We ran r2SCAN with spin-orbit coupling on HfPbO₃ (No. 161) and found that its Rashba parameter at the VBM (r2SCAN) is 0.35 eV Å and its valley splitting at the valence band maximum (r2SCAN) is 0.000 meV.